Simulation summary

| crystal | symmetry | theory | remark | result |
|---|---|---|---|---|
| Cu3Ag | Pmma | r2SCAN meta-GGA | metallic, and in good metals electrons carry most of the heat | electronic thermal conductivity by Wiedemann Franz at 300 K 310 W/(m K); bulk over shear modulus 3.24; longitudinal sound speed 4.57 km/s; transverse sound speed 2.14 km/s; mean sound speed 2.40 km/s; Debye temperature 305 K; minimum lattice thermal conductivity 0.89 W/(m K) |
| EuSi2 | I41/amd | r2SCAN meta-GGA | metallic, and in good metals electrons carry most of the heat | electronic thermal conductivity by Wiedemann Franz at 300 K (PBEsol) 20 W/(m K); bulk over shear modulus 1.34; longitudinal sound speed 4.88 km/s; transverse sound speed 2.99 km/s; mean sound speed 3.30 km/s; Debye temperature 357 K; minimum lattice thermal conductivity 0.80 W/(m K) |